{"compound": "FeScO3", "space_group": "#194", "method": "r2SCAN+U", "nearest-neighbour bond length d(Fe–O) [Å]": 1.91, "nearest-neighbour bond length d(Sc–O) [Å]": 2.15}
{"compound": "Cd2Sn2Sb3As", "space_group": "#5", "method": "r2SCAN with spin–orbit coupling", "remark": "The undoped crystal's own electrons and holes change the coefficient by 10 μV/K or more up to 10¹⁹ per cm³ at 300 K, up to 10¹⁹ at 600 K and up to 10²⁰ at 900 K, and the second set's often at heavier doping and lower temperature too. Those values, of which some even have their sign reversed, hang on the gap, and on giving electrons and holes the same relaxation time. r2SCAN usually makes a gap too narrow. HSE06 gives these bands a gap of 0.04 eV", "n_i(300 K) [cm⁻³]": 6.4e+17, "n_i(600 K) [cm⁻³]": 2.9e+18, "n_i(900 K) [cm⁻³]": 9.6e+18}
{"compound": "Cu2Sc2O5", "space_group": "#33", "method": "r2SCAN and HSE06", "remark": "signs depend on the cell's orientation", "piezoelectric stress constant (e15) [C/m²]": -0.01, "piezoelectric stress constant (e24) [C/m²]": 0.00, "piezoelectric stress constant (e31) [C/m²]": -0.13, "piezoelectric stress constant (e32) [C/m²]": -0.06, "piezoelectric stress constant (e33) [C/m²]": -0.05}
{"compound": "CoSb2-type RhP2", "method": "r2SCAN with spin–orbit coupling", "remark": "The undoped crystal's own electrons and holes change the coefficient by 10 μV/K or more up to 10¹⁹ per cm³ at 600 K and up to 10¹⁹ at 900 K, and the second set's often at heavier doping and lower temperature too. Those values hang on the gap, and on giving electrons and holes the same relaxation time. r2SCAN usually makes a gap too narrow. HSE06 gives these bands a gap of 0.81 eV", "300 K conductivity-to-relaxation-time ratio (undoped) [×10¹⁸ per Ω m s]": 0.00068, "600 K conductivity-to-relaxation-time ratio (undoped) [×10¹⁸ per Ω m s]": 0.17, "900 K conductivity-to-relaxation-time ratio (undoped) [×10¹⁸ per Ω m s]": 1.4}
{"compound": "Fe2P-type BaI2", "method": "r2SCAN+rVV10 and r2SCAN", "Fröhlich α (electrons)": 3.65, "polaron binding energy E_pol (electron) [meV]": 49, "effective mass of the electron polaron [m_e]": 1.2, "mean longitudinal optical phonon energy [meV]": 13}
{"compound": "amorphous As37Ge31S32", "method": "r2SCAN+rVV10", "remark": "a learned potential made the glass", "mean Born effective charge of arsenic [e]": -0.12, "mean Born effective charge of germanium [e]": 2.12, "mean Born effective charge of sulfur [e]": -1.92}
{"compound": "VFeAs2", "space_group": "#26", "system": "+−+− spin arrangement", "method": "TM", "net spin moment [Bohr magnetons per atom]": 0.00}
{"compound": "NaNbSe2", "space_group": "P63/mmc", "method": "r2SCAN", "heat of formation [eV atom⁻¹]": -1.20}
{"compound": "K3AsS4", "space_group": "I-43m", "method": "HSE06+BSE", "binding energy of the lowest Q = 0 exciton [eV]": 1.148}
{"compound": "PbSeO4", "space_group": "#88", "method": "r2SCAN", "nearest-neighbour bond length d(Se–O) [Å]": 1.65, "nearest-neighbour bond length d(Pb–O) [Å]": 2.62}
{"compound": "Ba6SnSbN2", "space_group": "P-6m2", "method": "HSE06", "calculated energy band gap [eV]": 0.00}
{"compound": "Ta2N(11-2-1) [P-31m]/CdSnAs2(110) [I-42d] interface", "method": "r2SCAN+rVV10", "remark": "this method failed a lab check: work of separation", "work of separation W_sep [J m-2]": 2.39}
{"compound": "amorphous La0.59Si0.36Al0.05O1.2N0.32", "method": "r2SCAN+rVV10", "remark": "a learned potential made the glass; this method failed its lab check; its conductivities tend to be low", "κ_AF(100 K) [W/m-K]": 0.365, "κ_AF(150 K) [W/m-K]": 0.482, "κ_AF(200 K) [W/m-K]": 0.562, "κ_AF(250 K) [W/m-K]": 0.618, "κ_AF(400 K) [W/m-K]": 0.706, "κ_AF(500 K) [W/m-K]": 0.734}
{"compound": "Ca2AgGe3", "space_group": "#70", "method": "r2SCAN", "Ca 3d projected DOS at the Fermi level (states/eV per Ca atom)": 0.20, "Ag 4d projected DOS at the Fermi level (states/eV per Ag atom)": 0.023, "Ge 4s projected DOS at the Fermi level (states/eV per Ge atom)": 0.008, "Ge 4p projected DOS at the Fermi level (states/eV per Ge atom)": 0.20}
{"compound": "BeZnO2", "space_group": "#122", "method": "SevenNet-l3i5 (machine-learned potential)", "heat of formation [eV atom⁻¹]": -2.07}
{"compound": "Al9P", "space_group": "#25", "method": "r2SCAN", "crystal density [g/cm^3]": 2.65, "formation energy with respect to competing phases [meV per atom]": 114, "cohesive energy [eV atom⁻¹]": 3.61, "DOS at E_F [per eV per atom]": 0.32}